DFT results

Task: estimate the PET-OMat-S+D3(BJ) (machine-learned potential) result for triclinic Ga2TeSe2 [P1, #1].
Answer: unit cell volume 266.9 Å³ and number of formula units Z 2

Task: estimate the optPBE-vdW result for rhombohedral Pd3In [R-3m, #166].
Answer: unit cell volume (hexagonal axes, Z = 3) 199.8 Å³